crystal; theory; isochoric specific heat at 298 K [J/(g K)]
X1-Lu2SiO5; DFT (r2SCAN); 0.314